Computed values

r²SCAN+rVV10 gives CsNaSbCl6 [P312] a computed band gap of 0.42 eV.
r²SCAN+U gives monoclinic V(SeO₃)₂ [#14] (T/K = 300) a median free path (heat carriers) of 27 nm, a median speed (heat carriers) of 2.5 km/s and a median lifetime (heat carriers) of 11 ps.